Computed values

We ran r2SCAN+rVV10 on amorphous Si86N14 at 2.393 g/cm³ (remark: a learned potential made the glass) and found that its Young's modulus is 126.845 GPa, its mean coordination is 3.843, its mean bond length is 2.235 Å, its formation energy is 0.020 eV/atom and its pressure is -1.035 GPa.

We ran r2SCAN+rVV10 on non-crystalline SiN₀.₅₁₅ (density 2.657 g/cm³) (remark: a learned potential made the glass) and found that its Young's modulus is 167 GPa, its mean coordination is 3.64, its mean bond length is 2.017 Å, its formation energy is -0.462 eV/atom and its pressure is -0.40 GPa.